Computed values

RbI2Br4 (space group #70) / r2SCAN+rVV10 / unscreened plasma energy of free electrons 1.66 eV / least unscreened plasma energy over polarisations 0.02 eV / lowest plasmon 1.22 eV / interband onset 1.72 eV / width of clear window above plasmon 0.50 eV / sunlight absorbed by an opaque piece 81 %
MnAu3Zn5 (space group P63/mcm) / r²SCAN / electrons per atom (filled shells, Mn 3d) 5.6 / band centre from the Fermi level (filled shells, Mn 3d) -3.35 eV / electrons per atom (filled shells, Au 5d) 9.8 / band centre from the Fermi level (filled shells, Au 5d) -5.34 eV / electrons per atom (filled shells, Zn 3d) 10 / band centre from the Fermi level (filled shells, Zn 3d) -7.88 eV
La2MoO6 (space group #142) / r²SCAN / thermal pressure at 300 K (a) 3.1 MPa/K / thermal pressure at 300 K (b) 3.1 MPa/K / thermal pressure at 300 K (c) 3.1 MPa/K
LaPdP (space group #109) / BEEF-vdW (remark: without LO-TO splitting) / top optical phonon 296 cm⁻¹
TaCo4Cu (space group #216) / r²SCAN / site moments (Ta) -0.44 μB / site moments (Co) 1.67 μB / site moments (Cu) -0.05 μB
Ti2Mn3Ge (space group #194) / PBEsol+DMFT at 600 K with a fixed double counting, paramagnetic / paramagnet's gap by DMFT 0.0 eV / mass enhancement by DMFT 2.17 / electronic heat capacity coefficient γ by DMFT, per formula unit 34.7 mJ/(mol K²) / largest instantaneous local moment along one axis by DMFT 2.31 μB / paramagnet's largest lasting local moment along one axis by DMFT 1.08 μB
kosmochlor (NaCrSi2O6) / r2SCAN+U and HSE06 / electronic permittivity 3.08 / ionic permittivity 3.97 / refractive index 1.75 / birefringence 0.015 / reflectance below the gap 0.075 / electronic polarisability 10.3 Å³ per formula unit [experimental value: refractive index = 1.781 (ureyite, at 589 nm, greatest principal value, synthetic, hydrothermal at 20 kbar)]
BaCrF4 (space group I4/mcm) / r2SCAN+U / mean spins with what they induce (Cr) 4 μB
Zn4MnOS4 (space group #8), at 300 K / r²SCAN / median free path (heat carriers) 140 nm / median speed (heat carriers) 2.8 km/s / median lifetime (heat carriers) 49 ps
HfAuAl (space group F-43m) / r²SCAN (remark: signs depend on the cell's orientation) / Pockels coefficient (r41) 2.36 pm/V
Au3InGa2 (space group #11) / r²SCAN / electrons per atom (filled shells, Ga 4s) 1.4 / band centre from the Fermi level (filled shells, Ga 4s) -6.38 eV / electrons per atom (filled shells, Ga 4p) 2.2 / band centre from the Fermi level (filled shells, Ga 4p) -3.88 eV
ZrNb2Ru5B2 (space group #65), 99Ru Mössbauer spectrum / r²SCAN / mean isomer shift against Ru metal -0.11 mm/s
rhombohedral LaAlO3 (11-20) deposited on rhombohedral MnTiO3 (10-14) / r2SCAN+rVV10 / work of separation 1.93 J/m² / shortest distance across 1.91 Å / interface dipole -0.372 eV
B2 LuPd / r2SCANh / energy of formation -0.98 eV per atom
SrZn2(AsO4)2 (space group #14), antisite Zn on the Sr sublattice (ZnSr) / r2SCAN with HSE06 band edges / transition level above valence band (+1/0) 1.30 eV / transition level below conduction band (+1/0) 3.78 eV
LaPbH (space group Cmcm) / HSE / computed band gap 0.00 eV
SrYCuTe2Se (space group #63), electrons / r2SCAN + SOC (remark: The undoped crystal's own electrons and holes change the coefficient by 10 μV/K or more up to 10¹⁸ per cm³ at 900 K, and the second set's often at heavier doping and lower temperature too. Those values hang on the gap, and on giving electrons and holes the same relaxation time. r2SCAN usually makes a gap too narrow. HSE06 gives these bands a gap of 1.10 eV) / highest power factor over relaxation time (300 K) 3.4 ×10¹⁰ W/(m K² s) / highest power factor over relaxation time (600 K) 9.4 ×10¹⁰ W/(m K² s) / highest power factor over relaxation time (900 K) 17 ×10¹⁰ W/(m K² s)
PbGe5Si2 (space group Pmm2) / GGA-PBEsol / computed band gap 0.00 eV
Zr2Se2S (space group C2/m) / r²SCAN / nearest neighbours (Zr–S) 2.57 Å / nearest neighbours (Zr–Se) 2.67 Å
Ge5Sb17Se78 glass / r2SCAN+rVV10 (remark: a learned potential made the glass) / harmonic heat capacity (100 K) 0.214 J/(g K) / harmonic heat capacity (150 K) 0.248 J/(g K) / harmonic heat capacity (200 K) 0.265 J/(g K) / harmonic heat capacity (250 K) 0.273 J/(g K) / harmonic heat capacity (300 K) 0.278 J/(g K) / harmonic heat capacity (400 K) 0.283 J/(g K)
Mg2CdZn2Se5 (space group Imm2), (100) surface, ending in Mg2CdZn2Se5 over Mg2CdZn2Se5, from the bulk band edges / HSE / surface electron affinity 3.77 eV
PNF2 (space group Cmc21), F 1s core level, reference: LiF, in space group 225 / r²SCAN / binding energy shift 3.86 eV / initial state part of the shift 4.14 eV / screening part of the shift -0.28 eV
Fe5Pd7 (space group C2/m), (40-1) surface / r²SCAN / work function 4.56 eV
BaPt2Ge2 (space group #12) / r²SCAN / nearest neighbours (Pt–Ge) 2.49 Å / nearest neighbours (Ba–Ge) 3.34 Å
PdAu15 (space group #187) / r²SCAN / highest phonon frequency 157 cm-1 / mean phonon frequency 86 cm-1 / Debye temperature of the mean phonon frequency 165 K / widest phonon gap 0 cm-1 / zero point energy 16.0 meV/atom / isochoric specific heat at 298 K 0.128 J/(g K)
Li2GeO3 (space group #36), interstitial O (O_i) / r2SCAN with HSE06 band edges / transition level above valence band (+2/+1) 0.36 eV / transition level below conduction band (+2/+1) 5.31 eV / transition level above valence band (+1/0) 1.19 eV / transition level below conduction band (+1/0) 4.48 eV / transition level above valence band (0/-1) 3.23 eV / transition level below conduction band (0/-1) 2.44 eV
EuIBr (space group #62) / r2SCAN+rVV10 / rms displacement at 298 K (Br, a) 0.115 Å / rms displacement at 298 K (Br, b) 0.120 Å / rms displacement at 298 K (Br, c) 0.116 Å
ZrPt2Zn3 (space group #191) / r²SCAN / reflectance (450 nm) 50 % / reflectance (550 nm) 49 % / reflectance (633 nm) 54 % / reflectance (650 nm) 57 %
Ir2PtNi (space group #119) / AM05 / volume 13.3 Å³ per atom
chalcopyrite CuGaTe2 (space group I-42d), -1.5% uniaxial strain along [100] / GGA-PBEsol / computed smallest direct gap 0.340 eV [experimental value: unstrained CuGaTe2 (chalcopyrite, I-42d): band gap = 1.2 eV (300 K)]
NaP2 (space group C2/m), at 600 K / r²SCAN / frequency below which heat is carried (50%) 82 cm-1 / frequency below which heat is carried (90%) 441 cm-1
LaIrSiP(001) surface (space group #129), outermost layer P, subsurface La / r²SCAN / outer atoms move out from slab middle (P) 0.03 Å